{"formula": "SrIr₃Al₂", "sg": "P6/mmm", "xc": "SevenNet-0 (machine-learned potential)", "volume of the unit cell [Å³]": 109.2, "number of formula units Z": 1}
{"formula": "Co₃SbN", "sg": "Fd3̄m", "xc": "PBEsol", "volume of the unit cell (80 atoms) [Å³]": 957.6}